Calculated properties

## Li4Sm3Ge4 (Immm)
r²SCAN results
rms vibrational amplitude of Li in the a direction at 298 K: 0.109 Å
rms displacement u_rms of Li along [010] at T = 298 K: 0.111 Å
rms thermal displacement of Li atoms parallel to c at 298 K: 0.117 Å
rms vibrational amplitude of Sm in the a direction at 298 K: 0.078 Å
rms displacement u_rms of Sm along [010] at T = 298 K: 0.090 Å
rms thermal displacement of Sm atoms parallel to c at 298 K: 0.078 Å

## CsSmCdSe3 (Cmcm)
r2SCAN+rVV10 results
rms vibrational amplitude of Cd in the a direction at 298 K: 0.113 Å
rms displacement u_rms of Cd along [010] at T = 298 K: 0.143 Å
rms thermal displacement of Cd atoms parallel to c at 298 K: 0.105 Å
rms vibrational amplitude of Se in the a direction at 298 K: 0.105 Å
rms displacement u_rms of Se along [010] at T = 298 K: 0.118 Å
rms thermal displacement of Se atoms parallel to c at 298 K: 0.108 Å

## GdV6Sn6 (P6/mmm)
r²SCAN results
rms thermal displacement of Gd atoms parallel to c at 298 K: 0.088 Å
Gd RMS displacement ⊥ c at 298 K: 0.073 Å
rms thermal displacement of V atoms parallel to c at 298 K: 0.062 Å
V RMS displacement ⊥ c at 298 K: 0.073 Å
rms thermal displacement of Sn atoms parallel to c at 298 K: 0.068 Å
Sn RMS displacement ⊥ c at 298 K: 0.077 Å

## SrCa3Si2 (Pmc21)
r²SCAN results
rms vibrational amplitude of Si in the a direction at 298 K: 0.105 Å
rms displacement u_rms of Si along [010] at T = 298 K: 0.104 Å
rms thermal displacement of Si atoms parallel to c at 298 K: 0.110 Å

## Ba3In(BO3)3 (R-3)
r²SCAN results
rms thermal displacement of Ba atoms parallel to c at 298 K: 0.083 Å
Ba RMS displacement ⊥ c at 298 K: 0.086 Å
rms thermal displacement of In atoms parallel to c at 298 K: 0.068 Å
In RMS displacement ⊥ c at 298 K: 0.073 Å
rms thermal displacement of B atoms parallel to c at 298 K: 0.076 Å
B RMS displacement ⊥ c at 298 K: 0.081 Å

## vivianite (Fe3(PO4)2·8H2O)
r2SCAN+U+rVV10 results
rms vibrational amplitude of P in the a direction at 298 K: 0.077 Å
rms displacement u_rms of P along [010] at T = 298 K: 0.091 Å
rms thermal displacement of P atoms parallel to c at 298 K: 0.074 Å
rms vibrational amplitude of O in the a direction at 298 K: 0.113 Å
rms displacement u_rms of O along [010] at T = 298 K: 0.113 Å
rms thermal displacement of O atoms parallel to c at 298 K: 0.104 Å

## Tl2PtBr2Cl4 (I4/mmm)
r2SCAN+rVV10 results
rms thermal displacement of Cl atoms parallel to c at 298 K: 0.176 Å
Cl RMS displacement ⊥ c at 298 K: 0.165 Å

## TbRh2Ge2 (I4/mmm)
r²SCAN results
rms thermal displacement of Tb atoms parallel to c at 298 K: 0.091 Å
Tb RMS displacement ⊥ c at 298 K: 0.080 Å
rms thermal displacement of Rh atoms parallel to c at 298 K: 0.080 Å
Rh RMS displacement ⊥ c at 298 K: 0.062 Å
rms thermal displacement of Ge atoms parallel to c at 298 K: 0.069 Å
Ge RMS displacement ⊥ c at 298 K: 0.071 Å

## Zn3GaAlSe6 (R3)
r²SCAN results
rms thermal displacement of Zn atoms parallel to c at 298 K: 0.119 Å
Zn RMS displacement ⊥ c at 298 K: 0.115 Å
rms thermal displacement of Ga atoms parallel to c at 298 K: 0.102 Å
Ga RMS displacement ⊥ c at 298 K: 0.104 Å
rms thermal displacement of Al atoms parallel to c at 298 K: 0.101 Å
Al RMS displacement ⊥ c at 298 K: 0.103 Å

## MnInMoF6 (P-31c)
r2SCAN+U results
rms thermal displacement of Mn atoms parallel to c at 298 K: 0.196 Å
Mn RMS displacement ⊥ c at 298 K: 0.127 Å
rms thermal displacement of In atoms parallel to c at 298 K: 0.181 Å
In RMS displacement ⊥ c at 298 K: 0.180 Å
rms thermal displacement of Mo atoms parallel to c at 298 K: 0.170 Å
Mo RMS displacement ⊥ c at 298 K: 0.122 Å

## K4Na2SbAs (P-6m2)
r2SCAN+rVV10 results
rms thermal displacement of As atoms parallel to c at 298 K: 0.136 Å
As RMS displacement ⊥ c at 298 K: 0.131 Å

## ordered CdTe0.25S0.75 (R3m)
r2SCAN+rVV10 results
rms thermal displacement of Cd atoms parallel to c at 298 K: 0.145 Å
Cd RMS displacement ⊥ c at 298 K: 0.151 Å
rms thermal displacement of Te atoms parallel to c at 298 K: 0.136 Å
Te RMS displacement ⊥ c at 298 K: 0.155 Å
rms thermal displacement of S atoms parallel to c at 298 K: 0.128 Å
S RMS displacement ⊥ c at 298 K: 0.126 Å

## Na3VOS3 (Cmc21)
r²SCAN results
rms vibrational amplitude of O in the a direction at 298 K: 0.124 Å
rms displacement u_rms of O along [010] at T = 298 K: 0.135 Å
rms thermal displacement of O atoms parallel to c at 298 K: 0.111 Å
rms vibrational amplitude of S in the a direction at 298 K: 0.129 Å
rms displacement u_rms of S along [010] at T = 298 K: 0.135 Å
rms thermal displacement of S atoms parallel to c at 298 K: 0.142 Å

## LiP5 (Pna21)
r²SCAN results
rms vibrational amplitude of Li in the a direction at 298 K: 0.154 Å
rms displacement u_rms of Li along [010] at T = 298 K: 0.337 Å
rms thermal displacement of Li atoms parallel to c at 298 K: 0.239 Å
rms vibrational amplitude of P in the a direction at 298 K: 0.098 Å
rms displacement u_rms of P along [010] at T = 298 K: 0.109 Å
rms thermal displacement of P atoms parallel to c at 298 K: 0.104 Å

## LaSF (P63/mmc)
r²SCAN results
rms thermal displacement of La atoms parallel to c at 298 K: 0.089 Å
La RMS displacement ⊥ c at 298 K: 0.073 Å
rms thermal displacement of S atoms parallel to c at 298 K: 0.085 Å
S RMS displacement ⊥ c at 298 K: 0.097 Å
rms thermal displacement of F atoms parallel to c at 298 K: 0.129 Å
F RMS displacement ⊥ c at 298 K: 0.085 Å

## Ba2La2ZnW2O12 (R-3)
r²SCAN results
rms thermal displacement of W atoms parallel to c at 298 K: 0.064 Å
W RMS displacement ⊥ c at 298 K: 0.061 Å
rms thermal displacement of O atoms parallel to c at 298 K: 0.100 Å
O RMS displacement ⊥ c at 298 K: 0.093 Å

## SrGa2S4 (Cccm)
r²SCAN results
rms vibrational amplitude of S in the a direction at 298 K: 0.096 Å
rms displacement u_rms of S along [010] at T = 298 K: 0.107 Å
rms thermal displacement of S atoms parallel to c at 298 K: 0.105 Å

## PdGeF6 (P-31c)
r²SCAN results
rms thermal displacement of Pd atoms parallel to c at 298 K: 0.082 Å
Pd RMS displacement ⊥ c at 298 K: 0.084 Å
rms thermal displacement of Ge atoms parallel to c at 298 K: 0.074 Å
Ge RMS displacement ⊥ c at 298 K: 0.077 Å
rms thermal displacement of F atoms parallel to c at 298 K: 0.110 Å
F RMS displacement ⊥ c at 298 K: 0.105 Å

## SrV2O5 (Pmmn)
r2SCAN+U results
rms vibrational amplitude of O in the a direction at 298 K: 0.087 Å
rms displacement u_rms of O along [010] at T = 298 K: 0.088 Å
rms thermal displacement of O atoms parallel to c at 298 K: 0.106 Å

## FeGa3 (P42/mnm)
r²SCAN results
rms thermal displacement of Fe atoms parallel to c at 298 K: 0.062 Å
Fe RMS displacement ⊥ c at 298 K: 0.057 Å
rms thermal displacement of Ga atoms parallel to c at 298 K: 0.091 Å
Ga RMS displacement ⊥ c at 298 K: 0.084 Å

## Ba4Co3NbO12 (P1)
r2SCAN+U results
rms vibrational amplitude of Nb in the a direction at 298 K: 0.057 Å
rms displacement u_rms of Nb along [010] at T = 298 K: 0.056 Å
rms thermal displacement of Nb atoms parallel to c at 298 K: 0.056 Å
rms vibrational amplitude of O in the a direction at 298 K: 0.078 Å
rms displacement u_rms of O along [010] at T = 298 K: 0.079 Å
rms thermal displacement of O atoms parallel to c at 298 K: 0.079 Å

## Ho2Cu(SO4)2(TeO3)2 (P-1)
r²SCAN results
rms vibrational amplitude of Te in the a direction at 298 K: 0.071 Å
rms displacement u_rms of Te along [010] at T = 298 K: 0.081 Å
rms thermal displacement of Te atoms parallel to c at 298 K: 0.078 Å
rms vibrational amplitude of S in the a direction at 298 K: 0.083 Å
rms displacement u_rms of S along [010] at T = 298 K: 0.077 Å
rms thermal displacement of S atoms parallel to c at 298 K: 0.078 Å

## Be(OH)2 (P212121)
r²SCAN results
rms vibrational amplitude of Be in the a direction at 298 K: 0.084 Å
rms displacement u_rms of Be along [010] at T = 298 K: 0.084 Å
rms thermal displacement of Be atoms parallel to c at 298 K: 0.085 Å
rms vibrational amplitude of O in the a direction at 298 K: 0.087 Å
rms displacement u_rms of O along [010] at T = 298 K: 0.086 Å
rms thermal displacement of O atoms parallel to c at 298 K: 0.095 Å

## Ba4LaRu3O12 (C2/m)
r²SCAN results
rms vibrational amplitude of Ru in the a direction at 298 K: 0.067 Å
rms displacement u_rms of Ru along [010] at T = 298 K: 0.072 Å
rms thermal displacement of Ru atoms parallel to c at 298 K: 0.069 Å
rms vibrational amplitude of O in the a direction at 298 K: 0.108 Å
rms displacement u_rms of O along [010] at T = 298 K: 0.117 Å
rms thermal displacement of O atoms parallel to c at 298 K: 0.108 Å